{"compound": "LaMgPdSn2", "space_group": "I-4m2", "method": "DFT (r2SCAN)", "colour CIELAB (L*)": 75, "colour CIELAB (a*)": 0.00, "colour CIELAB (b*)": -1, "colour CIELAB (C*)": 1}
{"compound": "La4PdO7", "space_group": "C2/m", "method": "DFT (r2SCAN)", "electrons per atom (filled shells, La 5d)": 1.2, "band centre from the valence band top (filled shells, La 5d) [eV]": -2.55, "electrons per atom (filled shells, La 4f)": 0.2, "band centre from the valence band top (filled shells, La 4f) [eV]": -1.66, "electrons per atom (filled shells, Pd 4d)": 8.5, "band centre from the valence band top (filled shells, Pd 4d) [eV]": -2.41}
{"compound": "PbIrO4", "space_group": "P1", "method": "hybrid DFT (HSE06)", "computed band gap [eV]": 0.00}
{"compound": "Ca2TaPt4Si3", "space_group": "P-4m2", "method": "DFT-PBEsol", "remark": "without LO-TO splitting", "highest zone-center phonon frequency [cm⁻¹]": 368}
{"compound": "Al5C3N", "space_group": "P63/mmc", "method": "DFT (r2SCAN)", "compliances at 0 K (S11 + S12) [1/TPa]": 2.34, "compliances at 0 K (S13) [1/TPa]": -0.55, "compliances at 0 K (S33) [1/TPa]": 3.27}
{"compound": "Nd2ZnSb4", "space_group": "P-4m2", "method": "r2SCAN+rVV10", "shear modulus [GPa]": 32, "Young's modulus [GPa]": 83}
{"compound": "YAgCr2O8", "space_group": "I-4", "method": "r2SCAN + spin-orbit coupling", "valence spin splitting [meV]": 100, "conduction spin splitting [meV]": 0.00}
{"compound": "Mg3Cu8Ga", "space_group": "R3m", "method": "DFT (r2SCAN)", "colour CIELAB (L*)": 87, "colour CIELAB (a*)": -1, "colour CIELAB (b*)": 6, "colour CIELAB (C*)": 6}
{"compound": "Tl2GeO3", "space_group": "Cmc21", "system": "at 300 kelvin", "method": "r2SCAN+rVV10", "frequency below which heat is carried in 100 nm grains (50%) [cm-1]": 33, "frequency below which heat is carried in 100 nm grains (90%) [cm-1]": 276}
{"compound": "RbIrS2", "space_group": "R-3m", "system": "constrained to the KIrS2 lattice", "method": "r2SCAN+D3(BJ)-ATM", "remark": "without LO-TO splitting", "highest zone-center phonon frequency [cm⁻¹]": 366}
{"compound": "V2IrRh", "space_group": "Cmmm", "system": "2 + 2 superlattice", "method": "DFT-PBEsol", "density of states within about 0.4 eV of the Fermi level [states/eV per atom]": 0.823}
{"compound": "SrPd2In4", "space_group": "Pnma", "method": "DFT (r2SCAN)", "volume [Å³ per atom]": 22.5}
{"compound": "amorphous Si81K13Ti6 oxide", "method": "r2SCAN+rVV10", "remark": "a learned potential made the glass; the cells have voids", "mean Born charge (K) [e]": 1.19, "mean Born charge (O) [e]": -1.66, "mean Born charge (Si) [e]": 3.22, "mean Born charge (Ti) [e]": 3.64}
{"compound": "Ba3Al4O9", "space_group": "P-1", "system": "point defect K_Ba, site multiplicity 2, Wyckoff letter i, coordinates 0.3, 0.22, 0.46", "method": "hybrid DFT (HSE06)", "remark": "further charges may be stable", "transition level above valence band (0/-1) [eV]": 0.91, "transition level below conduction band (0/-1) [eV]": 4.51}
{"compound": "LaAu4In5", "space_group": "C2/m", "method": "DFT (r2SCAN)", "resistivity times mean free path along worst axis [×10⁻¹⁶ Ω m²]": 27.0}
{"compound": "hexagonal graphite (C)", "method": "r2SCAN+rVV10", "thermal pressure at 300 K (a) [MPa/K]": -1.7, "thermal pressure at 300 K (b) [MPa/K]": -1.7, "thermal pressure at 300 K (c) [MPa/K]": 0.96}
{"compound": "Na2Ca3CeSe6", "space_group": "C2/m", "method": "r2SCAN+rVV10 shifted to the HSE06 gap", "computed onset above band gap [eV]": 0.30, "onset of direct absorption at 10 per μm [eV]": 2.42, "direct absorption at 589 nm [per μm]": 0.23, "efficiency of an ideal solar cell 0.5 μm thick by direct absorption [%]": 16.2}
{"compound": "AlCr5S8", "space_group": "F-43m", "method": "DFT (r2SCAN)", "Curie temperature [K]": 456, "mean field temperature [K]": 658, "Curie Weiss temperature [K]": 648, "magnon bandwidth [meV]": 166, "spin wave stiffness [meV Å²]": 180, "exchange stiffness [pJ/m]": 4.8}
{"compound": "La3SnSi", "space_group": "Cmmm", "method": "r2SCAN+rVV10", "shear modulus [GPa]": 31, "Young's modulus [GPa]": 77}
{"compound": "MnSeO3", "space_group": "P21/c", "system": "at 300 kelvin", "method": "r2SCAN+U", "median free path (heat carriers) [nm]": 6.8, "median speed (heat carriers) [km/s]": 2.1, "median lifetime (heat carriers) [ps]": 3.3}
{"compound": "LuNiPb", "space_group": "P-62m", "method": "DFT (r2SCAN)", "states at Fermi level with spin-orbit coupling [per eV per atom]": 0.34}
{"compound": "Y2Ni4GeAs3", "space_group": "P-4m2", "method": "DFT (r2SCAN)", "absorption of a small sphere in water (400 to 700 nm) [μm²/μm³]": 17, "absorption of a small sphere in water (700 to 1350 nm) [μm²/μm³]": 7.6}
{"compound": "La2PuTaN5", "space_group": "Cmc21", "method": "DFT (r2SCAN)", "field gradient Vzz (Ta) [×10²¹ V/m²]": -22.1, "field gradient's asymmetry (Ta)": 0.43, "quadrupole coupling size (Ta) [MHz]": 1696, "highest NQR line (Ta) [MHz]": 357}
{"compound": "NaPO3NH3", "space_group": "P63", "system": "point defect H_i", "method": "r2SCAN with HSE06 band edges", "transition level above valence band (+1/-1) [eV]": 4.10, "transition level below conduction band (+1/-1) [eV]": 2.96}
{"compound": "La3AuGa2", "space_group": "P4/mmm", "method": "DFT (r2SCAN)", "plasma frequency [eV]": 3.60, "rms Fermi velocity [×10⁵ m/s]": 3.50, "resistivity times mean free path [×10⁻¹⁶ Ω m²]": 18.2, "lowest plasma frequency [eV]": 3.49, "highest plasma frequency [eV]": 3.66, "resistivity times mean free path along best axis [×10⁻¹⁶ Ω m²]": 18.0}
{"compound": "TaCrFe4", "space_group": "P-3m1", "method": "DFT (r2SCAN)", "states at the Fermi level [per eV per atom]": 0.81}
{"compound": "Pd5Pt2", "space_group": "C2/m", "method": "DFT (r2SCAN)", "volume [Å³ per atom]": 15.0}
{"compound": "SrCa4CdSe6", "space_group": "C2/m", "system": "-3.6% (010) biaxial strain, out-of-plane dimension fixed", "method": "r2SCAN+SOC", "energy relative to the unstrained cell [meV/atom]": 29.78, "mean in-plane stress, positive in tension [GPa]": -5.454}
{"compound": "ordered KCaSb0.5P0.5", "space_group": "P4mm", "method": "r2SCAN+rVV10", "field gradient Vzz (Ca) [×10²¹ V/m²]": -2.06, "field gradient's asymmetry (Ca)": 0.73, "quadrupole coupling size (Ca) [MHz]": 2.04, "highest NQR line (Ca) [MHz]": 0.412, "field gradient Vzz (Sb) [×10²¹ V/m²]": 7.35, "field gradient's asymmetry (Sb)": 0.00}
{"compound": "Sr2Ca3Bi4", "space_group": "P21/c", "method": "r2SCAN+rVV10", "energy above hull [meV/atom]": 0.0, "cohesive energy [eV/atom]": 3.38, "density [g/cm³]": 6.22, "formation energy with spin-orbit coupling [eV/atom]": -1.057}
{"compound": "Na2MnSn3O8", "space_group": "R3m", "method": "hybrid DFT (HSE06)", "largest atomic moment [μB]": 4.10, "magnetisation [T]": 0.00, "lead of parallel spins over the best other order [meV per magnetic atom]": -1}
{"compound": "YMnGe", "space_group": "Pnma", "method": "DFT (r2SCAN)", "remark": "without LO-TO splitting", "highest zone-center phonon frequency [cm⁻¹]": 227}